| crystal | space group | theory | result |
|---|---|---|---|
| Y3ZnN | Pnma, orthorhombic | r2SCAN | Y 4d PDOS at EF (states/eV/Y atom) 0.14; Zn 3d PDOS at EF (states/eV/Zn atom) 0.004; N 2p PDOS at EF (states/eV/N atom) 0.008 |
| YPt7Si2 | I4/mmm, tetragonal | r2SCAN | Y 4d PDOS at EF (states/eV/Y atom) 0.17; Pt 5d PDOS at EF (states/eV/Pt atom) 0.20; Si 3p PDOS at EF (states/eV/Si atom) 0.21 |
| MnCrTe3 | R-3, rhombohedral | r2SCAN+rVV10 | Mn 3d PDOS at EF (states/eV/Mn atom) 0.13; Cr 3d PDOS at EF (states/eV/Cr atom) 0.19; Te 5s PDOS at EF (states/eV/Te atom) 0.012; Te 5p PDOS at EF (states/eV/Te atom) 0.32 |
| BaAlGe3 | Fmm2, orthorhombic | r2SCAN | Ba 5d PDOS at EF (states/eV/Ba atom) 0.20; Al 3p PDOS at EF (states/eV/Al atom) 0.13; Ge 4s PDOS at EF (states/eV/Ge atom) 0.058; Ge 4p PDOS at EF (states/eV/Ge atom) 0.30 |
| Sr3Pt8Sn | R3m, rhombohedral | r2SCAN | Sr 4d PDOS at EF (states/eV/Sr atom) 0.24; Pt 5d PDOS at EF (states/eV/Pt atom) 0.47; Sn 5s PDOS at EF (states/eV/Sn atom) 0.026; Sn 5p PDOS at EF (states/eV/Sn atom) 0.76 |
| Fe2Ni9Al | P4/mmm | r2SCAN | Fe 3d PDOS at EF (states/eV/Fe atom) 0.17; Ni 3d PDOS at EF (states/eV/Ni atom) 0.51; Al 3p PDOS at EF (states/eV/Al atom) 0.17 |
| LaNi4Zn2 | I4/mmm, tetragonal | r2SCAN | La 5d PDOS at EF (states/eV/La atom) 0.41; La 4f PDOS at EF (states/eV/La atom) 0.068; Ni 3d PDOS at EF (states/eV/Ni atom) 0.70; Zn 3d PDOS at EF (states/eV/Zn atom) 0.015 |
| Pd2CuAu3In3 | P-62m, hexagonal | r2SCAN | Pd 4d PDOS at EF (states/eV/Pd atom) 0.20; Cu 3d PDOS at EF (states/eV/Cu atom) 0.071; Au 5d PDOS at EF (states/eV/Au atom) 0.082; In 5s PDOS at EF (states/eV/In atom) 0.088; In 5p PDOS at EF (states/eV/In atom) 0.29 |